HfZrN [P3m1] by r²SCAN → real part of the dielectric constant at a wavelength of 633 nm 5.3, ε″(633 nm) 17
SmAg2Zn [R-3m, No. 166] by MACE-MPA-0 (machine-learned potential) (remark: doubtful: it relaxed to a cell whose proportions differ from the given one's by over 8%) → Debye temperature (elastic) 196.3 K
Ga4SnSb2Se [I-42m, No. 121] by r2SCAN+rVV10 → elastic shear modulus 31 GPa, Young's modulus of elasticity 79 GPa
SrCO3(100)/HfSe2(0001) stack by r2SCAN+rVV10 → separation work 0.250 J/m², shortest interatomic distance across the interface 2.97 Å, dipole-induced potential shift at the interface 0.124 eV
Sn3Ge2Si2 [P1], As substituting for Si (next to 3 Ge and 1 Si), 1 in 8 by PET-OMAD-S (machine-learned potential) → energy of substitution 0.25 eV
Li12BiSb3 [Pm-3m] by MACE-MPA-0 (machine-learned potential) → Voigt–Reuss–Hill shear modulus 27.20 GPa, Young's modulus (Voigt–Reuss–Hill average) 63.58 GPa, largest normal-mode wavenumber at the simulation cell's Brillouin-zone center 368.2 cm-1, Li3Sb–Li3Bi mixing energy (Fm-3m endmembers as reference) 2.001 meV atom⁻¹, νH 0.169
AlN/In0.25Ga0.75N on GaN(0001) by HSE06+SOC (remark: this method failed a lab check: barrier for holes) → hole barrier from the first layer into the second layer -0.764 eV
La2MnIr3Si4 [P-4m2, No. 115] by r²SCAN → Vzz(La) 5.85 ×10²¹ V/m², asymmetry parameter of the electric field gradient at La 0.10, magnitude of CQ(La) 29.1 MHz, highest zero-field quadrupole resonance frequency of the La nuclei 6.23 MHz
CsKAg2O4 [C2, No. 5] by GGA-PBEsol → lowest ω_opt(Γ) (< 0 if imaginary) 57.51 cm-1, mean high-frequency relative permittivity 3.826, directionally averaged long-wavelength refractive index 1.956
TaNb2Pd [P4mm, No. 99] by r²SCAN → imaginary part of the interband dielectric function at 0.5 eV 83, imaginary part of the interband dielectric function at 0.75 eV 51, imaginary part of the interband dielectric function at 1 eV 54, imaginary part of the interband dielectric function at 1.25 eV 40, imaginary part of the interband dielectric function at 1.5 eV 35, imaginary part of the interband dielectric function at 2 eV 31
CuRu3O12 [R3c] by r²SCAN → volume per atom 18.1 Å3/atom
SrTiO3 (strontium titanium oxide) [R-3c, No. 167], antisite Ti on the Sr sublattice by DD-RSH-CAM (remark: further charges may be stable; By its imaginary polar vibration the perfect crystal would distort at 0 K, and these numbers are for the undistorted form) → (2+/+) level relative to the valence band maximum 2.65 eV
Zr0.83Hf0.17O2 glass by r2SCAN with HSE06's shift (remark: a learned potential made the glass) → calculated band gap energy by the Tauc method 5.169 eV, n(633 nm) 2.175
Al(001) contact on Ge(001) with interfacial Ge replaced by In, 1.55 × 10¹⁴ atoms per square centimeter by HSE (remark: the reference site may not be converged; an idealized interface; the same calculation in r2SCAN failed its lab check) → solute segregation energy ΔE_seg referenced to a bulk-like site in Ge -0.93 eV
Ta3Nb2 [R-3m, No. 166], at the lattice parameters of Ta3Mo2 by HSE → calculated VBM–CBM gap 0.00 eV
Pd4PtAg5 [P-1, No. 2] by r²SCAN → minimum Pd–Pd interatomic distance 2.75 Å, Pd–Ag nearest-neighbor distance 2.79 Å, Pd–Pt nearest-neighbor distance 2.79 Å, minimum Ag–Ag interatomic distance 2.82 Å